Computed values

Q: What does DFT-r2SCAN give for TiTaAl [P63/mmc] (remark: without LO-TO splitting)?
A: The highest zone-center phonon is 361 cm-1.